Calculated properties

compound  symmetry  system  functional  result  expt.
copper germanate  No. 2  -  r²SCAN+U+rVV10  density 6.24 g/cm³; energy above competing phases 40 meV/atom  CuGeO3 (Pmma): density 5.11 g/cm³
CaLu2AlO  P4/mmm  -  SevenNet-0 (machine-learned potential)  formation energy -1.4 eV per atom  -
GaMo3O6  Ia-3  -  r²SCAN+U  bulk modulus 185 GPa  -
ordered Mg₀.₇₅Hg₀.₂₅Te  No. 215  free carriers (electrons)  HSE06 + spin-orbit coupling  Seebeck coefficient at 900 K (doping 1e+18 per cm³) -468 μV/K; Seebeck coefficient at 900 K (doping 1e+19 per cm³) -277 μV/K; Seebeck coefficient at 900 K (doping 1e+20 per cm³) -118 μV/K  -
Sr2GeO4  P21/c  -  r2SCAN  highest phonon frequency 841 cm-1; highest longitudinal phonon frequency at gamma 841 cm-1; mean phonon frequency 313 cm-1; Debye temperature of the mean phonon frequency 600 K; widest phonon gap 237 cm-1; zero point energy 58.2 meV/atom  -
In₀.₅Al₀.₀₆₂₅Ga₀.₄₃₇₅As₀.₈₇₅Sb₀.₁₂₅–In₀.₇₅Al₀.₂₅P₀.₉₃₇₅Sb₀.₀₆₂₅ heterointerface, coherently strained to (001)-oriented InP  -  -  HSE06 + spin-orbit coupling  electron barrier from the first layer into the second 0.469 eV; hole barrier from the first layer into the second 0.461 eV; calculated first layer's gap 0.605 eV; calculated second layer's gap 1.535 eV  -
Pd2Pt3Zn  Fddd  -  r2SCAN  electrons per atom (filled shells, Pd 4d) 9.4; band centre from the Fermi level (filled shells, Pd 4d) -2.72 eV; electrons per atom (filled shells, Pt 5d) 9.0; band centre from the Fermi level (filled shells, Pt 5d) -3.27 eV; electrons per atom (filled shells, Zn 3d) 10; band centre from the Fermi level (filled shells, Zn 3d) -7.09 eV  -
BaSc₂Te₄O₁₂  No. 2  -  HSE06  formation energy -2.0 eV per atom  -
Al₁₀Ge₂O₁₉  No. 36  -  r2SCAN  electrons per atom (filled shells, O 2p) 5.2; band centre from the valence band top (filled shells, O 2p) -3.58 eV  -
monolayer MoSi₂N₄ contacted by Zn (101̄0)  -  -  r²SCAN+rVV10  change of vacuum level on adding the sheet -0.331 eV  -
Ti2MnPdPt2Al2  P-4m2  -  r2SCAN  resistivity times mean free path along worst axis 20.0 ×10⁻¹⁶ Ω m²  -
zinc nitride  No. 167  -  HSE06  magnetic moment 0.0 μB per atom  -
CaMgPd₂Ge₂  No. 164  -  PET-OMAD-S (machine-learned potential)  lowest optical phonon at the zone centre (negative if imaginary) 81.15 cm⁻¹  -
PmPo  No. 225  -  r2SCAN  density of states within about 0.2 eV of the Fermi level 0.617 states/eV per atom; mean Fermi velocity 7.756 10⁵ m/s  -
C13H9AgN4O3  Cc  -  r²SCAN+rVV10  electron effective mass 1.40 electron masses  -
Mo₃Ni₁₁C₂  No. 65  -  r2SCAN  density 8.99 g/cm³; energy above competing phases 231 meV/atom; cohesive energy 5.01 eV/atom; states at Fermi level 0.76 per eV per atom  -
spessartine garnet Mn₃Al₂Si₃O₁₂  -  -  r²SCAN+U shifted to the HSE06 gap  onset of direct absorption at 10 per μm 7.23 eV; direct absorption at 589 nm 0.00 per μm; efficiency of an ideal solar cell 0.5 μm thick by direct absorption 0.0 %  -
Ti₄InC₂  No. 63  (023) face  r2SCAN  work function 3.8 eV  -
Pnma Sr2Sn(100) on R-3c InBO3(10-11)  -  -  r²SCAN+rVV10  work of separation 1.89 J/m²; shortest distance across 2.36 Å; interface dipole -1.31 eV  -
MgGeIn₂Ga₂O₈  No. 8  -  RPA@r²SCAN  formation energy -1.9 eV per atom  -
Fe₂IrPt₆  No. 69  -  r2SCAN  plasma frequency 3.62 eV; rms Fermi velocity 3.37 ×10⁵ m/s; resistivity times mean free path 14.0 ×10⁻¹⁶ Ω m²; lowest plasma frequency 3.19 eV; highest plasma frequency 4.08 eV; resistivity times mean free path along best axis 11.6 ×10⁻¹⁶ Ω m²  -
AgMgAsO₄  No. 82  at 300 K  r2SCAN  cubic forces at classical thermal displacements percent of harmonic 17; four phonon percent of heat carrying phonons scattering 21; tunnelling percent of conductivity 12  -
Co₄AgAl₅  No. 123  -  PBEsol+SOC  density of states within about 0.2 eV of the Fermi level 0.515 states/eV per atom; largest spin moment on one atom 0.015 μB  -
In₄N₃P  No. 156  -  PET-OMat-S (machine-learned potential)  lowest optical phonon at the zone centre (negative if imaginary) 46.69 cm⁻¹  -